{"compound": "NbCo5", "space_group": "P-62m", "method": "r2SCAN", "remark": "doubtful", "conventional cell volume [Å³]": 70.05, "number of atoms in the cell": 6}
{"compound": "Mg6GaAl", "space_group": "P4/mmm", "method": "optB88-vdW", "cell volume V [Å³]": 164.9, "number of atoms in the cell": 8}
{"compound": "BeGeAs2", "space_group": "I-42d", "method": "r2SCAN", "cell volume V (16 atoms) [Å³]": 317.0, "volume per atom [Å³]": 19.81}
{"compound": "IGZO", "space_group": "R3m", "method": "PBEsol", "unit cell volume (hexagonal axes) [Å³]": 245.0, "number of formula units Z": 3}
{"compound": "KNaBa2Br6", "space_group": "R3", "method": "r2SCAN+SOC", "cell volume (hexagonal axes) [Å³]": 1185, "number of formula units Z": 3}
{"compound": "alpha-germanium", "method": "B3LYP", "volume of the unit cell (8 atoms) [Å³]": 191.9}
{"compound": "KTaBr6", "space_group": "F-43m", "method": "r2SCAN+rVV10", "cell volume V (Z = 4) [Å³]": 1107, "volume per atom [Å³]": 34.60}
{"compound": "TaTiVWS8", "space_group": "P2/m", "method": "r2SCAN+D3(BJ)", "conventional cell volume (Z = 1) [Å³]": 222.8}
{"compound": "CaScInO4", "space_group": "Cmc2_1", "method": "HSE06", "unit-cell volume (28 atoms) [Å³]": 342.3}
{"compound": "WTa2", "space_group": "P-1", "method": "PET-MAD-S 1.6 (machine-learned potential)", "unit cell volume (6 atoms) [Å³]": 103.5, "volume per atom [Å³]": 17.25}
{"compound": "In5Ga3P4Sb4", "space_group": "Pm", "method": "PBEsol", "unit cell volume (16 atoms) [Å³]": 442.3, "volume per atom [Å³]": 27.64}
{"compound": "Sr2HfTiO6", "space_group": "Fm-3m", "method": "PW91", "cell volume [Å³]": 528.4, "number of formula units Z": 4, "volume per atom [Å³]": 13.21}